DFT (PBEsol) run on bismuth antimonide (BiSb) (R3m, #160) finished: volume of the unit cell (hexagonal axes) = 193.2 Å³, number of formula units Z = 3, volume per atom = 32.21 Å³
r2SCAN meta-GGA run on Sc3GaAlN5 (I4mm, #107) finished: volume of the conventional unit cell (20 atoms) = 211.3 Å³
SevenNet-l3i5 (machine-learned potential) run on ScHfZr2N4 (P2/m, #10) finished: unit cell volume (Z = 1) = 95.33 Å³
DFT (PBEsol) run on TiTaNb2W4 (C2/m, #12) finished: unit cell volume (16 atoms) = 259.5 Å³, volume per atom = 16.22 Å³
HSE06 hybrid DFT run on sodium triniobate (NaNb3O8) (Ia-3, #206) finished: unit cell volume = 1022 Å³, number of atoms in the cell = 96, volume per atom = 10.65 Å³
Stillinger-Weber (force field) run on Cd2HgZn2Se5 (R3m) finished: conventional cell volume (hexagonal axes) = 769.5 Å³, number of formula units Z = 3, volume per atom = 25.65 Å³
MS1 run on magnesium selenide (MgSe) (Cm, #8) finished: cell volume (Z = 6) = 318.9 Å³
r2SCAN meta-GGA run on ferroelectric lithium metatantalate (R3c, #161) finished: conventional cell volume (hexagonal axes) = 315.4 Å³, number of formula units Z = 6
r2SCAN+rVV10 run on BaPd2GeSe4 (I-42m, #121) finished: cell volume (16 atoms) = 386.7 Å³
SevenNet-l3i5 (machine-learned potential) run on Tm2Ni2Al (Immm) finished: unit cell volume = 182.2 Å³, number of formula units Z = 2
r2SCAN meta-GGA run on VMnP (P-62m, #189) finished: conventional cell volume (9 atoms) = 108.5 Å³
MACE-MPA-0 (machine-learned potential) run on Cd3In2SnO8 (Cm, #8) finished: cell volume V (28 atoms) = 416.1 Å³
DFT (PBE) run on NiGaZn2 (P4/mmm, #123) finished: unit-cell volume = 57.79 Å³, number of formula units Z = 1
r2SCAN+rVV10 run on MgAl2SiN4 (I-42m, #121) finished: cell volume (Z = 2) = 167.2 Å³, volume per atom = 10.45 Å³
r2SCAN+rVV10 run on MnSn3O8 (P2/c, #13) finished: volume of the unit cell = 264.7 Å³, number of formula units Z = 2
r2SCAN+rVV10 run on alpha-mercuric sulfide finished: conventional cell volume (Z = 3) = 144.1 Å³, volume per atom = 24.02 Å³
DFT-LDA run on Al3SbAs2 (P3m1, #156) finished: unit cell volume = 145.7 Å³, number of formula units Z = 1
DFT (PBEsol) run on ScGaCO (R-3m, #166) finished: volume of the unit cell (hexagonal axes) = 283.0 Å³, number of formula units Z = 6, volume per atom = 11.79 Å³
r2SCAN meta-GGA run on TiFe3Co8Si4 (Pm-3m, #221) finished: unit-cell volume (16 atoms) = 178.2 Å³, volume per atom = 11.14 Å³
SevenNet-0 (machine-learned potential) run on Ta4VC2N3 (P3m1, #156) finished: cell volume V = 109.3 Å³, number of atoms in the cell = 10
r2SCAN meta-GGA run on SrLa2Al2O7 (Cmcm) finished: conventional cell volume (48 atoms) = 572.6 Å³, volume per atom = 11.93 Å³
HSE06+D3 run on Ga4Sb3As (P-43m, #215) finished: conventional cell volume = 209.4 Å³, number of formula units Z = 1
DFT (PBEsol) run on InGa3N4 (Pmm2, #25) finished: conventional cell volume = 98.43 Å³, number of formula units Z = 1, volume per atom = 12.30 Å³
r2SCAN+rVV10 run on BaAuSnTe3 (P21/m) finished: cell volume (12 atoms) = 399.7 Å³